Simulation summary

Compound; Space group; Case; Theory; Remark; Result
cubic perovskite rubidium germanium iodide (110)/cubic boron arsenide (110) stack; -; -; r2SCAN+rVV10 with HSE06 band edges; -; "valence band lineup (RbGeI3 measured from BAs) 0.49 eV; conduction band lineup (RbGeI3 measured from BAs) -0.91 eV"
Ba5In; #123; uniaxially strained by +2% along [100]; PET-OMat-S (machine-learned potential); -; mean atomic volume 56.7 Å^3/atom
AsCs2F6Rb; #225; uniaxially strained by +1.6% along [110]; DD-RSH-CAM; -; theoretical band-gap energy 8.39 eV
F4Na2Sn; #15; -; r2SCAN shifted to the HSE06 gap; -; "n(0) 1.58; optical permittivity ε_opt 2.50; refractive index at a wavelength of 589 nm 1.61; birefringence in the long-wavelength limit 0.027; birefringence at 589 nm 0.032; Abbe's number 28"
AsLuO8PY; #119; -; r²SCAN; -; "lowest zone-center optical phonon frequency (negative if imaginary) 103.9 cm⁻¹; mean electronic dielectric constant ε∞ 3.262; n∞ (orientational average) 1.806; birefringence Δn (ne − no) 0.102"
AmO6Rb6; #148; -; r²SCAN; -; "spin splitting between the valence band edges 0.95 eV; absolute difference between majority- and minority-spin CBM energies 1.36 eV"
B2GdLi3O6; #14; 600 K; r²SCAN; -; "frequency ω at which the normalized cumulative κL reaches 50% 50 cm⁻¹; frequency ω at which the normalized cumulative κL reaches 90% 139 cm⁻¹"
Mo2Nb2Ta; #63; -; r²SCAN; metallic, and in good metals electrons carry most of the heat; "K/G 3.61; P-wave velocity VP 5.20 km s⁻¹; transverse elastic wave velocity vt 2.34 km s⁻¹; average sound velocity 2.64 km s⁻¹; Debye temp. 306 K; minimum lattice contribution to the thermal conductivity 0.83 W/mK"
Br8H2NpRb; #2; -; r2SCAN+rVV10 shifted to the HSE06 gap; -; "n(0) 1.90; optical permittivity ε_opt 3.61; refractive index at a wavelength of 589 nm 2.09; birefringence in the long-wavelength limit 0.085; birefringence at 589 nm 0.162; direct-transition absorption onset at α = 1 × 10⁴ cm⁻¹ 2.32 eV"
BiCl7Hf; #26; (010) surface; r2SCAN+rVV10; perhaps lowered by a distortion; specific surface energy 0.12 J m-2
HgPdP2O7; C2/c; holes; r2SCAN + spin-orbit coupling; "The undoped crystal's own electrons and holes change the coefficient by 10 μV/K or more up to 10¹⁸ per cm³ at 900 K, and the second set's often at heavier doping and lower temperature too. Those values hang on the gap, and on giving electrons and holes the same relaxation time. r2SCAN usually makes a gap too narrow. HSE06 gives these bands a gap of 3.38 eV; The holes are so heavy that they may hop rather than move in bands, which the calculation assumes"; "thermopower at 900 K for a doping level of 1e+18 cm⁻³ 818 μV/K; thermopower at 900 K for a doping level of 1e+19 cm⁻³ 632 μV/K; thermopower at 900 K for a doping level of 1e+20 cm⁻³ 434 μV/K; thermopower at 900 K for a doping level of 1e+21 cm⁻³ 233 μV/K"
AuMg4Sn; #97; -; PET-OMat-S (machine-learned potential); -; "second-order elastic constant C44 7.86 GPa; Hill-averaged Poisson ratio 0.398; longitudinal acoustic velocity (polycrystalline average) 3.533 km s⁻¹; isotropic aggregate VS 1.455 km s⁻¹; θD^el 173.8 K"